* Cd₂Ir (Fm3̄m), in the unit cell of IrIn₂: LDA lowest zone-centre optic mode frequency (negative when imaginary) 136.3 cm^-1
* NpCeNa₂Br₈ (P1̄): r2SCAN+U density of states effective mass for electrons 10 mₑ, effective density of states in the conduction band at 300 K 8e+20 cm^-3, energy of the next same-spin conduction band above the lowest conduction band 0.00 eV, spin splitting between the conduction band edges 0.87 eV, hole effective mass 27 mₑ, hole DOS effective mass 7.9 mₑ
* AgBa₈ (I4/mmm): r²SCAN silver electric field gradient (V_zz) 4.12 ×10²¹ V/m², η_Q(Ag) 0.00
* Mg₇Ca₆ (R3̄m): r²SCAN shortest Mg–Mg bond length 3.15 Å, nearest-neighbour bond length d(Ca–Mg) 3.49 Å, shortest Ca–Ca bond length 3.53 Å
* AlLiK₂H₆ (Fm3̄m): r2SCAN+rVV10 calculated E_gap 3.08 eV
* Fe₂BaC₂ (I4/mmm): r²SCAN modulus of elasticity in shear 63.6 GPa, elastic modulus (E) 157 GPa, lateral contraction ratio ν 0.24, density ρ 6.41 g cm⁻³, bulk modulus (K) 97.9 GPa, A^U 1.7
* amorphous Ga₀.₄Sn₀.₃₆Zn₀.₂₄O₁.₅₆: r2SCAN+rVV10 (remark: a learned potential made the glass) density ρ 5.922 g cm⁻³, elastic modulus (E) 116.098 GPa, mean cationic coordination number ⟨CN⟩ 4.979, mean bond length ⟨d⟩ 1.987 Å, E_form -1.819 eV atom⁻¹
* monolayer WS2 on Sc(10-10): r2SCAN+rVV10 unrelaxed interfacial cleavage energy 1.80 J/m^2, interlayer distance 1.88 Å, contact work function 3.70 eV, vacuum level change (sheet-covered minus bare surface) 0.847 eV
* Al₃IrCo₂ (P4/mmm): HSE lowest zone-centre optic mode frequency (negative when imaginary) 125.2 cm^-1
* Al₃Zn₂Y₂ (Cmcm): r²SCAN shortest Al–Al bond length 2.51 Å, nearest-neighbour bond length d(Zn–Al) 2.52 Å, nearest-neighbour bond length d(Y–Al) 3.10 Å
* CuBa₂LiAs₂ (P6̄m2): GGA-PBEsol θ_D from the mean sound velocity 276.9 K
* CrS (P63/mmc), on the lattice of CrSe: BEEF-vdW lowest zone-centre optic mode frequency (negative when imaginary) 90.16 cm^-1
* ScGd₃O (Pm3̄m), pressurized to 6 GPa: HSE (remark: not the ground state; without LO-TO splitting) maximum zone-center phonon frequency (no LO-TO splitting) 323 cm^-1
* RhFe₂ (P4/mmm): r²SCAN average interband dielectric loss factor ε″ over the 800–2500 nm band 37
* K₂I₃BrF₂ (I4mm): GGA-PBEsol volume 31.4 A^3/atom
* ordered YIn₀.₅Al₀.₅ (P4/mmm): r²SCAN nearest-neighbour bond length d(Y–Al) 3.15 Å, nearest-neighbour bond length d(Y–In) 3.23 Å
* Pt₅Ti₄Sc (P4/mmm): r²SCAN D(E_F) with spin-orbit interaction 0.64 per eV per atom, SOC-corrected cohesive energy 5.83 eV atom⁻¹
* RhPbNaF₆ (P4₂nm): r2SCAN shifted to the HSE06 gap photon energy at which the direct absorption coefficient reaches 1 μm⁻¹ 4.09 eV, calculated absorption edge offset above E_g 0.07 eV, photon energy at which the direct absorption coefficient reaches 10 μm⁻¹ 4.22 eV, α at 589 nm (direct transitions only) 0.00 per μm, theoretical maximum power conversion efficiency of a 0.5 μm thick solar cell from direct absorption 0.0 %
* Rh₆ScAs₄ (P6̄m2), neutral V_{Rh} (4-fold site), pure-element reservoirs, 33-atom supercell: r²SCAN E_form 0.72 eV
* Zn₉Cu₂Sr (I4₁/amd): r²SCAN ΔH_f -0.22 eV atom⁻¹
* Sc₂CaTe₃ (P3̄m1), in the unit cell of CaY₂Te₃: LDA electronic density of states near the Fermi level (within about 0.2 eV) 0.502 states/eV per atom
* GaLaSe₂ (Pmc2₁): HSE calculated E_g (direct) 1.61 eV, bandgap calculated with spin–orbit coupling (SOC) 0.96 eV
* Ca₄LaO₁₀B₃ (Cm), Oᵢ: r2SCAN with HSE06 band edges (+/0) level relative to the valence band maximum 0.64 eV, (+/0) level's depth below the conduction band minimum 5.42 eV, (0/2-) level relative to the valence band maximum 2.36 eV, (0/2-) level's depth below the conduction band minimum 3.70 eV
* CsIn2NpI6 (R3): r2SCAN+U ΔH_f -1.13 eV atom⁻¹